Q: What does r2SCAN give for InAl₂As₂Sb (space group No. 6)?
A: The lowest zone-centre optic mode frequency (negative when imaginary) is 32.62 1/cm.

Q: What does r2SCAN give for NbAsP (space group No. 12)?
A: The lowest zone-centre optic mode frequency (negative when imaginary) is 145.0 1/cm.

Q: What does PBEsol give for ordered In₀.₂₅Ga₀.₇₅P₀.₇₅Sb₀.₂₅ (space group No. 156)?
A: The lowest zone-centre optic mode frequency (negative when imaginary) is 40.66 1/cm.

Task: estimate the r2SCAN result for Si₆GeC₅ (space group No. 157) ([11̄00]–[0001] shear strain: +3%).
Answer: lowest zone-centre optic mode frequency (negative when imaginary) 191.7 1/cm

Q: What does PBEsol give for Hg2STe (space group P3m1)?
A: The lowest zone-centre optic mode frequency (negative when imaginary) is 17.42 1/cm.

Task: estimate the PBEsol result for NaCu4P3 (space group R-3m).
Answer: lowest zone-centre optic mode frequency (negative when imaginary) 68.37 1/cm

Task: estimate the r2SCAN result for ordered Ga₀.₅Al₀.₅N (space group No. 122).
Answer: lowest zone-centre optic mode frequency (negative when imaginary) 218.0 1/cm, isotropic average of the lattice thermal conductivity tensor at 300 K 97.12 W m⁻¹ K⁻¹, κph(300 K) perpendicular to the c axis 95.26 W m⁻¹ K⁻¹, phonon thermal conductivity along the c-axis at 300 K 100.8 W m⁻¹ K⁻¹ and isotropic average of the lattice thermal conductivity tensor at 300 K in the absence of isotopic disorder 102.3 W m⁻¹ K⁻¹

Q: What does r2SCAN give for Rh₃Zn₂Sb (space group No. 164) (+3% [112̄0] uniaxial strain)?
A: The lowest zone-centre optic mode frequency (negative when imaginary) is 89.25 1/cm.

Task: estimate the r2SCAN result for ordered Ge₀.₂₅Si₀.₇₅ (space group No. 10) (under biaxial strain of -1.5% in the (010) plane).
Answer: lowest zone-centre optic mode frequency (negative when imaginary) 80.64 1/cm

Task: estimate the HSE06 result for Sc₂ZnPd (space group No. 225).
Answer: lowest zone-centre optic mode frequency (negative when imaginary) 71.25 1/cm

Task: estimate the PET-MAD-S 1.6 (machine-learned potential) result for SnGe₅S₂Te₄ (space group No. 8).
Answer: lowest zone-centre optic mode frequency (negative when imaginary) 45.55 1/cm

Task: estimate the r2SCAN result for ordered SrTa₀.₅Nb₀.₅F₇ (space group No. 6) (+1.5% biaxial strain parallel to (001), zero out-of-plane strain).
Answer: lowest zone-centre optic mode frequency (negative when imaginary) 52.16 1/cm, ε∞ (isotropic average) 2.397 and n∞ (orientational average) 1.548